Computed values

Within DFT-r2SCAN, tetragonal LaPd₂SiP [I4mm, tetragonal] is found to have a bare conduction-electron plasma energy E_p of 4.57 eV, a lowest of the three principal unscreened plasma energies of 4.17 eV, an energy of the lowest plasmon mode of 14.85 eV, an interband transition threshold of 0.32 eV, a solar-weighted absorptance of an optically thick sample of 51 % and a light transmittance τ_v of a 10 nm layer of 33 %.
Within r2SCAN+rVV10, monoclinic Y₆AgTe₅ [C2/m, monoclinic] is found to have a bare conduction-electron plasma energy E_p of 2.30 eV, a lowest of the three principal unscreened plasma energies of 2.22 eV, an energy of the lowest plasmon mode of 15.48 eV, a LSPR quality factor −ε′/ε″ (λ = 633 nm) of 0.02, a solar-weighted absorptance of an optically thick sample of 57 % and a light transmittance τ_v of a 10 nm layer of 58 %.